Compound, Space group, Case, Functional, Remark, Result, observed
In₂N₂NbTi₃, P3m1, -, DFT (r2SCAN), -, DOS at the Fermi level 0.54 per eV per atom, -
Ag₄CaSi₂, Cmmm, -, DFT (r2SCAN), -, mean Bader effective charge QB of Ca 1.43 e; mean Bader effective charge QB of Ag -0.23 e; mean Bader effective charge QB of Si -0.26 e, -
CSb₃Zr₅, P6₃/mcm, -, DFT (r2SCAN), -, avg. on-site spring constant k of Zr 156 N/m; avg. on-site spring constant k of C 146 N/m; avg. on-site spring constant k of Sb 157 N/m, -
scheelite-type AgO₄Tc, -, -, DFT (r2SCAN), -, mass density 5.52 g/cm³; formation energy with respect to competing phases -154 meV per atom; cohesive energy per atom 4.64 eV atom⁻¹, -
AsLa₃Te₂, Immm, -, r²SCAN+rVV10, -, L* value 54; CIELAB red-green coordinate a* -6; CIE b* -7; C* 9, -
P42/mnm ZnSb2O6(101) on R-3c Al2O3(01-12), -, -, r²SCAN+rVV10 with HSE06 band edges, -, hole barrier from the film into the substrate 0.196 eV; electron barrier from the substrate into the film -5.19 eV, -
LaMgGe, P4/nmm, -, DFT (r2SCAN), "metallic, and in good metals electrons carry most of the heat", ratio of bulk modulus to shear modulus 1.41; vl 4.71 km/s; S-wave velocity VS 2.84 km/s; Debye-averaged speed of sound 3.14 km/s; ΘD 321 K; minimum lattice thermal conductivity 0.68 W/m-K, -
S₄Sc₅Si(110) surface, I4/m, 5.8 Å film, DFT (r2SCAN), -, electronic DOS in a window of about ±0.2 eV centered on the Fermi energy 0.442 states/eV per atom, -
HgAl2SiSb4, I-42m, -, "r²SCAN, Reuss's bound at 300 K", -, bulk modulus (Reuss bound) at room temperature calculated with r²SCAN 52.5 GPa, -
Ba₂H₄Pd, I4/mmm, -, MACE-MPA-0 (machine-learned potential), -, wavenumber of the lowest-lying optical phonon at the Brillouin zone centre (negative if imaginary) 59.43 cm-1, -
6H-SeZn, -, n-type conduction, HSE06 + spin-orbit coupling, -, thermopower at 900 K for a doping level of 1e+18 cm⁻³ -385 μV K⁻¹; thermopower at 900 K for a doping level of 1e+19 cm⁻³ -199 μV K⁻¹; thermopower at 900 K for a doping level of 1e+20 cm⁻³ -63 μV K⁻¹, -
InN₂Sc, R3̄m, -0.75% biaxial strain in the (0001) plane, PET-OMAD-S (machine-learned potential), -, cell volume per atom 11.7 Å3/atom, -
CrMn₅O₈, C2/m, at 600 K, r²SCAN+U, -, median free path ℓ of the phonons that carry heat 26 nm; median velocity of the phonons responsible for heat conduction 3.4 km/s; median lifetime of heat-carrying phonons 6.7 ps, -
orthorhombic FeHoO₃, -, -, RPBE, -, total (electronic + ionic) dielectric constant 54.5, -
alpha″-Fe₈N, -, -, DFT (r2SCAN), -, mass density 7.58 g/cm³; formation energy with respect to competing phases -27 meV per atom; cohesive energy per atom 4.74 eV atom⁻¹; electronic DOS g(EF) 0.36 per eV per atom, density = 7.5 g/cm³ (x-ray density)
Ag₂BiIn₂, P4/mbm, -, DFT (r2SCAN), -, bandgap calculated with spin–orbit coupling (SOC) 0.00 eV, -
a-In₀.₅₅Ga₀.₂₁Sn₀.₁₄W₀.₁O₁.₇₂, -, -, r²SCAN+rVV10, a learned potential made the glass, 300 K min. thermal conductivity (Cahill-Pohl) 0.90 W/m-K; Cahill-Pohl lower limit to the thermal conductivity at high T 0.99 W/m-K; longitudinal sound velocity vl 4.85 km/s; shear-wave velocity VS 2.48 km/s, -
V2B, I4/mcm, -, DFT (r2SCAN), -, total magnetic moment per atom 0.00 μB/atom, -
CeCl₆LiSr, P3̄1c, -, hybrid DFT (HSE06), -, magnitude of the largest Ce magnetic moment within atomic spheres 0.98 μB, -
Co₂FeGe, P4/mmm, -0.8% biaxial strain in the (001) plane, DFT-PBEsol, -, a-axis lattice constant 3.899 Å; c-axis length 2.966 Å; mass density 9.074 g/cm³; mean nearest-neighbour distance 2.449 Å; shortest Ge–neighbor distance in the first coordination shell 2.449 Å; d_max from Ge to its first coordination shell 2.449 Å, -
CuGaIrNi, F4̄3m, -, DFT (r2SCAN), -, ε1 at 633 nm -4.1; imaginary part of the relative permittivity at 633 nm 19, -
PdAu2, Fmmm, -, PBEsol+DMFT, -, largest persistent d-electron local moment in the paramagnet 0.011 μB; maximum short-time (τ = 0) d-shell moment 0.626 μB; ratio of the quasiparticle effective mass to the band mass 1.023, -
AlBaGaTe₄, P4̄2m, -, DFT (LDA), doubtful, mean high-frequency relative permittivity 8.515; long-wavelength refractive index n∞ averaged over polarisation directions 2.918, -
"amorphous zirconium lanthanum oxynitride (La/(Zr+La) = 0.1, N/(N+O) = 0.39)", -, -, r²SCAN+rVV10, a learned potential made the glass, 300 K min. thermal conductivity (Cahill-Pohl) 1.0 W/m-K; Cahill-Pohl lower limit to the thermal conductivity at high T 1.2 W/m-K; longitudinal sound velocity vl 5.86 km/s; shear-wave velocity VS 3.01 km/s, -
Tl2MgTe2, Ibam, -, DFT (r2SCAN), -, cell volume per atom 35.5 Å3/atom, -
Hf₂MnRu, Fm3̄m, -, DFT (LDA), -, E_f -0.44 eV atom⁻¹, -
Al₃B₄CdO₁₂, R32, -, DFT (r2SCAN), -, theoretical band gap of the insulating spin channel 5.18 eV, -
P₂ScZr, R3̄m, -, hybrid DFT (HSE06), -, theoretical energy band gap 0.00 eV, -
Ba2TiSnO6, Fm-3m, -, DFT (r2SCAN), -, vibrational free energy at 50 K 57 meV per atom; vibrational free energy at 100 K 55 meV per atom; vibrational free energy at 200 K 44 meV per atom; vibrational free energy at 298 K 25 meV per atom; vibrational free energy at 600 K -70 meV per atom; vibrational free energy at 1000 K -254 meV per atom, -
MnPd₂, Pnma, -, DFT (r2SCAN), -, vibrational free energy at 50 K 27 meV per atom; vibrational free energy at 100 K 24 meV per atom; vibrational free energy at 200 K 4 meV per atom; vibrational free energy at 298 K -28 meV per atom; vibrational free energy at 600 K -167 meV per atom; vibrational free energy at 1000 K -411 meV per atom, -
IrMgNiSn, F4̄3m, -, DFT (r2SCAN), -, ε2^inter(3 eV) 13; ε2^inter(5 eV) 6.2, -
CsF₃Pd, Pm3̄m, -, DFT (r2SCAN), -, closest Pd–F contact distance 2.18 Å; closest Cs–F contact distance 3.09 Å, -